DFT results

K3AuI in P21/m by r2SCAN+rVV10 → Au 5d projected DOS at the Fermi level (states/eV per Au atom) 0.010, I 5p projected DOS at the Fermi level (states/eV per I atom) 0.044
SrCuF4 in I41/a by DFT (r2SCAN) → energy above the convex hull 74 meV atom⁻¹, E_coh 4.51 eV atom⁻¹, D_calc 4.40 g/cm^3
spinel Y2CdS4 in Fd-3m, start: r²SCAN by GW (G0W0@r2SCAN) → calculated VBM–CBM gap 2.70 eV
NbVMo in I4mm by DFT (r2SCAN) → optical reflectivity R at 450 nm 59 %, optical reflectivity R at 550 nm 61 %, optical reflectivity R at 633 nm 62 %, optical reflectivity R at 650 nm 62 %